Calculated properties

formula	symmetry	case	functional	remark	result
Na2NiInF7	Pnma	-	r2SCAN+U	-	rms displacement at 298 K (In, a) 0.081 Å; rms displacement at 298 K (In, b) 0.081 Å; rms displacement at 298 K (In, c) 0.083 Å; rms displacement at 298 K (F, a) 0.117 Å; rms displacement at 298 K (F, b) 0.112 Å; rms displacement at 298 K (F, c) 0.128 Å
trigonal LiCsGeF₆	P312	+1.5% biaxial strain in the (0001) plane	r²SCAN	without LO-TO splitting	highest zone-center phonon frequency 608 cm⁻¹
monoclinic MgSnS₂O₈	C2/m	-	r²SCAN	-	hydrostatic bulk modulus 53.9 GPa
tetragonal PdNb₃Ta₄	P4/mmm	-	r²SCAN	-	interband ε2 (3 eV) 15; interband ε2 (5 eV) 17
ZrTiCoPd	P4mm	-	r²SCAN	-	nearest neighbours (Ti–Co) 2.53 Å; nearest neighbours (Ti–Pd) 2.67 Å; nearest neighbours (Zr–Co) 2.82 Å
rhombohedral Pd₅Fe	R32	-	PET-OMat-S (machine-learned potential)	without LO-TO splitting	highest zone-center phonon frequency 221 cm⁻¹
zircon-type SmAsO₄	-	mobile electrons	r2SCAN + SOC	-	Seebeck coefficient at 300 K (doping 1e+18 per cm³) -396 μV/K; Seebeck coefficient at 300 K (doping 1e+19 per cm³) -206 μV/K; Seebeck coefficient at 300 K (doping 1e+20 per cm³) -66 μV/K
tetragonal Zn₂Rh₃Ru	P4/mmm	-	r²SCAN	-	nearest neighbours (Rh–Zn) 2.59 Å; nearest neighbours (Ru–Rh) 2.66 Å
orthorhombic Sc₄Th	Cmmm	-	r²SCAN	-	net magnetic moment 0.00 μB per atom
tetragonal AlZrSc₂C	P4/mmm	-	PET-OMAD-S (machine-learned potential)	-	volume 17.8 Å³ per atom
tetragonal CuPdHf	P4/nmm	-	HSE12+SOC	-	calculated band gap 0.00 eV
tetragonal ZnRh₃Ni₄	I4/mmm	-	r2SCAN + SOC	-	spin magnetisation 0.65 T